{"compound": "Ta5Ru", "space_group": "C2/m, No. 12", "method": "r²SCAN", "volume [Å³ per atom]": 17.1}
{"compound": "Mg2MnWO6", "space_group": "R3, No. 146", "method": "r2SCAN+rVV10", "bulk modulus [GPa]": 151}
{"compound": "BaIr4In2Ge4", "space_group": "I-42m", "method": "r²SCAN", "electrons per atom (filled shells, In 5p)": 1.9, "band centre from the valence band top (filled shells, In 5p) [eV]": -3.83, "electrons per atom (filled shells, Ge 4s)": 1.5, "band centre from the valence band top (filled shells, Ge 4s) [eV]": -8.92, "electrons per atom (filled shells, Ge 4p)": 2.8, "band centre from the valence band top (filled shells, Ge 4p) [eV]": -3.62}
{"compound": "Tl3PmSb2S6", "space_group": "C2/m, No. 12", "method": "r2SCAN+rVV10", "remark": "4f levels left out", "energy above hull [meV/atom]": 28, "density [g/cm³]": 6.34, "formation energy with spin-orbit coupling [eV/atom]": -0.782}